* Ga3Ag3Mg [#166]: PET-OMAD-S (machine-learned potential) unit cell volume (hexagonal axes) 771.3 Å³, number of formula units Z 6
* In2AuAg3Y2 [#115]: HSE06 hybrid DFT unit cell volume (Z = 1) 169.3 Å³
* Rh2NiSb3 [#194]: r2SCAN+rVV10 unit cell volume 233.0 Å³, number of atoms in the cell 12, volume per atom 19.42 Å³
* Pb2SnSiSb4 [I-4]: r2SCAN meta-GGA unit cell volume 453.6 Å³, number of formula units Z 2
* Ge5Si7 [#8]: PET-MAD-S 1.6 (machine-learned potential) unit cell volume (Z = 2) 508.4 Å³, volume per atom 21.18 Å³
* HfPbSe3 [#221]: MS2 unit cell volume (Z = 1) 136.6 Å³
* strontium yttrium tantalate (Sr2YTaO6) [#87]: DFT (PBEsol) unit cell volume 279.2 Å³, number of atoms in the cell 20
* TiAsO3 [#5]: r2SCAN+U+rVV10 unit cell volume 1618 Å³, number of atoms in the cell 120, volume per atom 13.48 Å³
* Ta2LiAgO6 [#65]: CHGNet 0.3.0 (machine-learned potential) unit cell volume 243.2 Å³, number of formula units Z 2
* Ti5O12S [#2]: HSE06 hybrid DFT unit cell volume (Z = 2) 422.3 Å³, volume per atom 11.73 Å³
* Mn8C3N [#12]: r2SCAN meta-GGA unit cell volume (24 atoms) 250.6 Å³
* LuTiTaO6 [P21/c]: PBE0 unit cell volume (36 atoms) 414.4 Å³
* FeB-type lanthanum monosilicide: DFT-LDA unit cell volume (Z = 4) 194.0 Å³, volume per atom 24.25 Å³
* LiK3GeO4 [#5]: r2SCAN meta-GGA unit cell volume (Z = 4) 597.6 Å³, volume per atom 16.60 Å³
* GdB5C [#99]: DFT (PBE) unit cell volume (Z = 1) 66.74 Å³, volume per atom 9.534 Å³
* nickel(II) oxide (NiO) [#131]: RPBE unit cell volume (4 atoms) 41.79 Å³
* BAlAs2 [#156]: HSE06 hybrid DFT unit cell volume 216.6 Å³, number of formula units Z 3, volume per atom 18.05 Å³
* PtIr3 [#123]: SevenNet-0 (machine-learned potential) unit cell volume (4 atoms) 59.97 Å³
* SnAgRhHf [#216]: LAK unit cell volume (16 atoms) 299.2 Å³
* Al2GaFe3 [#123]: r2SCAN meta-GGA (remark: doubtful: it relaxed to a cell whose proportions differ from the given one's by over 8%) unit cell volume 75.78 Å³, number of formula units Z 1
* IrTi2Si2 [#12]: PET-OMAD-S (machine-learned potential) unit cell volume (20 atoms) 294.6 Å³
* Zn3Se2S [#36]: DFT (PBEsol) unit cell volume (Z = 4) 512.1 Å³
* lithium hexahydridoplatinate(IV) (Li2PtH6) [#225]: DFT-LDA unit cell volume (Z = 4) 275.8 Å³, volume per atom 7.662 Å³
* MnZnF4 [Pnc2]: DFT (PBEsol) (remark: not the ground state) unit cell volume (12 atoms) 144.7 Å³, volume per atom 12.06 Å³
* Pb5Se4Te [#12]: DFT (PBEsol) unit cell volume 587.3 Å³, number of formula units Z 2
* Sn2CoCe2La4 [#38]: DFT (PBEsol) unit cell volume 501.3 Å³, number of atoms in the cell 18, volume per atom 27.85 Å³
* Hg2SSe [R-3m]: PET-OMat-S (machine-learned potential) unit cell volume (hexagonal axes) 277.0 Å³, number of formula units Z 3
* Mg3CdSe4 [#38]: DFT (PBEsol) unit cell volume 446.2 Å³, number of formula units Z 2
* Nb3TaS10 [#1]: PET-OMAD-S (machine-learned potential) unit cell volume 285.0 Å³, number of formula units Z 1, volume per atom 20.36 Å³
* In2Sb2SeSTe4 [Cm]: r2SCAN+D3(BJ) unit cell volume (20 atoms) 600.1 Å³
* Ga2In2N3As [#25]: PET-OMAD-S (machine-learned potential) unit cell volume (Z = 1) 126.3 Å³
* WMoNb3 [#63]: SG4 unit cell volume (Z = 4) 332.2 Å³